Computed values

ordered La2BiSb0.5As0.5 (P2/m, monoclinic) / r²SCAN+rVV10 / 11 component of the elastic stiffness tensor in Voigt notation: 101 GPa / 12 component of the elastic stiffness tensor in Voigt notation: 30.4 GPa / 13 component of the elastic stiffness tensor in Voigt notation: 43.0 GPa / 22 component of the elastic stiffness tensor in Voigt notation: 100 GPa / 23 component of the elastic stiffness tensor in Voigt notation: 43.2 GPa / 33 component of the elastic stiffness tensor in Voigt notation: 88.0 GPa
Lu2Si2O7 (P21/c, monoclinic), at 600 K / r2SCAN / lattice thermal conductivity κL in the a direction: 3.4 W/mK / lattice thermal conductivity κl in the b direction: 3.1 W/mK / κph ∥ c: 3.5 W/mK
CoPt15Zn4 (P4/mmm, tetragonal) / r2SCAN / net spin moment: 0.00 μB per atom
SrMgSi (Pnma, orthorhombic), Sr(Mg), in the growth that favours it most / r²SCAN with HSE06 band edges / formation energy with the Fermi level at midgap: 0.62 eV
NbPdCu4 (F-43m, cubic), V(Pd)^0, 24-atom cell / OFR2 / N(E) within ~0.4 eV of EF: 0.598 states/eV per atom
Ga4GeO8 (201) (C2/m) with a MgO2H2 (0001) (P-3m1) overlayer, fit 2 / r²SCAN+rVV10 / work of separation W_sep: 0.434 J m-2 / d_min (film–substrate): 1.71 angstrom / interface dipole potential step ΔV: -2.26 eV
LiAg2CuCl4 (Pmn21, orthorhombic) / r2SCAN / energy separation between the two highest valence bands: 0.00 eV
K3Tl3SnO8 (R-3m, rhombohedral) / HSE06 / calculated minimum direct band gap: 2.41 eV / calculated Eg (with SOC): 2.29 eV / calculated minimum direct band gap with spin-orbit coupling: 2.41 eV
cubic KClO4 (F-43m) / r2SCAN / highest frozen-ion linear electro-optic coefficient: 0.57 pm/V / refractive index: 1.43 [experiment: KClO4 (orthorhombic, Pnma): refractive index = 1.4737 (at 589 nm, single value)]
GdPt (Pnma, orthorhombic) / r2SCAN / λ_dip (reflectance): 680 nm / reflectance at the dip: 42 %
CaCrO4 (Cmcm, orthorhombic), mobile electrons / HSE06+SOC / thermopower S with 1e+18 carriers/cm³ at 600 K: -831 uV/K / thermopower S with 1e+19 carriers/cm³ at 600 K: -633 uV/K / thermopower S with 1e+20 carriers/cm³ at 600 K: -435 uV/K / thermopower S with 1e+21 carriers/cm³ at 600 K: -242 uV/K
SrPb2O2Cl2 (C2/m, monoclinic) / rVV10 (remark: doubtful) / harmonic average of the effective mass of holes over crystal directions: 2.906 m_0